Simulation summary

Tl2In in I4/mmm | r2SCAN, intrinsic part, bands filled at 300 K | σSH (r2SCAN, spin ∥ spin current) 182 ħ/e S/cm | spin Hall conductivity (r2SCAN) -484 ħ/e S/cm